{"compound": "hexagonal tantalum phosphide (TaP)", "space_group": "P6_3/mmc", "method": "r²SCAN", "unit cell volume (Z = 2) [Å³]": 64.00}
{"compound": "Na2CuMgF6", "space_group": "P21/c", "method": "r2SCAN+U", "conventional cell volume (20 atoms) [Å³]": 225.8}